DFT results

We ran r²SCAN on CaAsN in P21/m and found that its modulus of elasticity in shear is 36.6 GPa, its modulus of elasticity is 92.9 GPa, its Poisson ratio is 0.27, its density is 3.89 g cm⁻³, its K is 65.8 GPa and its universal anisotropic index is 0.34.
When Sc2ZnS in No. 63 is calculated with r²SCAN, the modulus of elasticity in shear is 51.1 GPa, the modulus of elasticity is 129 GPa, the Poisson ratio is 0.27, the density is 4.21 g cm⁻³, the K is 91.4 GPa and the universal anisotropic index is 1.5.
We ran PBEsol on Mg3SiN in No. 221 and found that its modulus of elasticity in shear is 48 GPa and its modulus of elasticity is 121 GPa.
We ran r²SCAN on Pr2Co2Al in No. 15 and found that its modulus of elasticity in shear is 24.3 GPa, its modulus of elasticity is 64.9 GPa, its Poisson ratio is 0.34, its density is 6.84 g cm⁻³, its K is 64.6 GPa and its universal anisotropic index is 0.19.